At the r²SCAN+rVV10 with HSE06 band edges level, a Fddd TiSi₂(111) contact to I4₁/a HfGeO₄(103) (remark: this method failed a lab check: a barrier's change between two metals on one substrate) shows an electron barrier of 1.71 eV and a hole barrier of 4.54 eV. At the r²SCAN+rVV10 with HSE06 band edges level, an Im-3m Nb(100) contact to Pnma GeSe(100) (remark: this method failed a lab check: a barrier's change between two metals on one substrate) shows an electron barrier of 0.08 eV and a hole barrier of 1.25 eV. At the r²SCAN+rVV10 with HSE06 band edges level, a Pa-3 PdSb₂(100) contact to F-43m ScNiBi(100) (remark: this method failed a lab check: a barrier's change between two metals on one substrate) shows an electron barrier of 0.34 eV and a hole barrier of -0.13 eV. At the r²SCAN+rVV10 with HSE06 band edges level, Fm-3m DyH2(111) on Pa-3 ZnSe2(100) (remark: this method failed a lab check: a barrier's change between two metals on one substrate; 4f levels left out) shows an electron barrier of 0.70 eV and a hole barrier of 0.96 eV. At the r²SCAN+rVV10 with HSE06 band edges level, the Rh(111)/Ta₂O₅(111) interface shows an electron barrier of 1.36 eV. At the r²SCAN+rVV10 with HSE06 band edges level, a Fm-3m Au(111) contact to P-3m1 Pr₂O₂S(0001) (remark: this method failed a lab check: a barrier's change between two metals on one substrate; 4f levels left out) shows an electron barrier of 2.20 eV and a hole barrier of 1.68 eV. According to r²SCAN+rVV10 with HSE06 band edges, I4/mmm ZrAl3(101) on Fm-3m BaF2(110) (remark: this method failed a lab check: a barrier's change between two metals on one substrate) has an electron barrier of 2.25 eV and a hole barrier of 6.58 eV. According to r²SCAN with HSE06 band edges, Pd₂Si on In₂AsP(001) (remark: this method failed a lab check: a barrier's change between two contacts on one III–V crystal; this method failed a lab check: a barrier's change between two nitrides or other such compounds on Si or Ge) has an electron barrier of -0.0318 eV and a hole barrier of 0.783 eV.